Computed values

According to r2SCAN, a random substitutional alloy of Hf<sub>x</sub>Y<sub>1−x</sub>IrGe (x = 0.25) in Pnma, orthorhombic has a formation energy of -0.97 eV per atom.
According to r2SCAN, LaCuAsO in P4/nmm has a formation energy of -1.94 eV per atom.
At the r²SCAN+U level, trigonal FeYTeO<sub>6</sub> in P-31c, trigonal shows a formation energy of -2.20 eV per atom.
According to rMS-RPBEl, Mn4SnSe8 in R-3m (spins ferromagnetic) (remark: doubtful: it includes the strain energy of another functional's geometry) has a formation energy of -0.47 eV per atom.
According to HSE06, tetragonal Sc<sub>2</sub>Y<sub>2</sub>CAs<sub>2</sub> in I4/mmm, tetragonal (remark: doubtful: it includes the strain energy of another functional's geometry) has a formation energy of -1.22 eV per atom.
At the WC level, tetragonal HgSn<sub>4</sub>Se<sub>5</sub> in I4/mmm, tetragonal (remark: doubtful: it includes the strain energy of another functional's geometry) shows a formation energy of -0.45 eV per atom.
At the r²SCAN+rVV10 level, tetragonal SnBaP<sub>2</sub> in I-42d, tetragonal shows a formation energy of -0.71 eV per atom.
At the r2SCAN level, orthorhombic AgNi<sub>2</sub>Ca<sub>6</sub> in Immm, orthorhombic shows a formation energy of -0.08 eV per atom.
At the r²SCAN+rVV10 level, tetragonal Ti<sub>2</sub>Bi<sub>2</sub>O<sub>7</sub> in P4<sub>1</sub>2<sub>1</sub>2, tetragonal shows a formation energy of -2.46 eV per atom.
At the r2SCAN level, cubic TaYZnSrO<sub>6</sub> in F-43m, cubic shows a formation energy of -2.92 eV per atom.
At the r2SCAN level, monoclinic Bi<sub>3</sub>SbSe<sub>3</sub> in P2<sub>1</sub>/m, monoclinic shows a formation energy of -0.24 eV per atom.
At the r2SCAN level, orthorhombic Cu<sub>3</sub>Pd<sub>4</sub>Sb in Pmma, orthorhombic shows a formation energy of -0.24 eV per atom.
According to r²SCAN+rVV10, tetragonal AuPdSc<sub>2</sub> in P4/mmm, tetragonal has a formation energy of -0.89 eV per atom.
At the r²SCAN+rVV10 level, cubic CdMgCs<sub>2</sub>Br<sub>6</sub> in Fm-3m, cubic shows a formation energy of -1.68 eV per atom.
According to r²SCAN+rVV10, TiK2Br4F2 in C2/m, #12 has a formation energy of -2.26 eV per atom.
According to r²SCAN+rVV10, hexagonal Cu<sub>2</sub>SbTe<sub>2</sub> in P6<sub>3</sub>/mmc, hexagonal has a formation energy of -0.05 eV per atom.
At the r²SCAN+rVV10 level, KMn3S6 in P-3m1 shows a formation energy of -0.89 eV per atom.
At the r2SCAN level, Tl2MnTeO6 in P-31c shows a formation energy of -1.36 eV per atom.
At the r²SCAN+rVV10 level, scheelite-type ZnCaF<sub>4</sub> shows a formation energy of -3.44 eV per atom.
At the r2SCAN level, tetragonal NiCoAs in P4/nmm, tetragonal shows a formation energy of -0.14 eV per atom.
At the r2SCAN level, Sc2Pt2Ga in C2/c shows a formation energy of -1.14 eV per atom.
At the r²SCAN+rVV10 level, PbSc2Te4 in C2/m shows a formation energy of -1.14 eV per atom.
According to HSE06, tetragonal MgCaSi in P4/nmm, tetragonal (remark: doubtful: it includes the strain energy of another functional's geometry) has a formation energy of -0.44 eV per atom.
At the r²SCAN+rVV10 level, monoclinic C<sub>16</sub>H<sub>10</sub>O<sub>4</sub> in P2<sub>1</sub>/c, monoclinic shows a formation energy of -0.12 eV per atom.